DFT results

Cl4ErLi in P2/c, no. 13 by r2SCAN+rVV10 → cell volume (Z = 2) 281.8 Å³, volume per atom 23.48 Å³
yttrium carbodiimide in C2/m, no. 12 by r2SCAN → volume of the unit cell 280.5 Å³, number of atoms in the cell 22, volume per atom 12.75 Å³